Computed values

With r²SCAN+rVV10, we obtain for Hf (0001) [P6_3/mmc]/HfO2 (111) [Fm-3m] (remark: this method failed a lab check: work of separation) an interfacial work of separation of 2.10 J/m2.
Calculations on P6/mmm YGa2(11-20) on Immm Na2PtO2(001) with r²SCAN+rVV10 (remark: this method failed a lab check: work of separation) yield an interfacial work of separation of 0.854 J/m2.
Calculations on P63/mmc Hf(10-10) on P21/m Bi2In4S9(100) with r²SCAN+rVV10 (remark: this method failed a lab check: work of separation) yield an interfacial work of separation of 2.88 J/m2.
With r²SCAN+rVV10, we obtain for Pnma GdAlO3(001) on Fm-3m K2Se(110), fit 2 an interfacial work of separation of 0.886 J/m2, a shortest interatomic distance across the interface of 2.54 Å and an interface dipole Δ of 1.81 eV.
Calculations on ScPt (110) [Pm-3m]/WC (10-11) [P-6m2] with r²SCAN+rVV10 yield an interfacial work of separation of 3.34 J/m2, a shortest interatomic distance across the interface of 2.39 Å and a contact potential difference Φ(ScPt) − Φ(WC) of -0.513 eV.
Calculations on LaSF (001) [P4/nmm]/Cs2O (10-14) [R-3m] with r²SCAN+rVV10 yield an interfacial work of separation of 0.364 J/m2, a shortest interatomic distance across the interface of 3.49 Å and an interface dipole Δ of 2.36 eV.
Calculations on Mo2N (001) [I4_1/amd]/Si (100) [Fd-3m] with r²SCAN+rVV10 (remark: this method failed a lab check: work of separation) yield an interfacial work of separation of 2.83 J/m2.
With r²SCAN+rVV10, we obtain for LaBi (100) [Fm-3m]/RuAl (100) [Pm-3m] an interfacial work of separation of 3.05 J/m2, a shortest interatomic distance across the interface of 2.54 Å and a contact potential difference Φ(LaBi) − Φ(RuAl) of -0.592 eV.